Within r2SCAN, orthorhombic V₆B₃C (Amm2, no. 38) is found to have a unit cell volume (20 atoms) of 191.2 Å³ and a volume per atom of 9.560 Å³.

Within MS2, zircon-type YAsO4 (I41/amd) is found to have a unit cell volume (Z = 4) of 313.9 Å³ and a volume per atom of 13.08 Å³.

cubic ZrTi₃N₄ (Pm3̄m, no. 221) was studied in PBEsol, where its unit cell volume (8 atoms) equals 80.40 Å³.

Within PBEsol, tetragonal CsK₂MnSe₄ (I4̄2m, no. 121) is found to have a unit cell volume of 562.4 Å³ and a number of atoms in the cell of 16.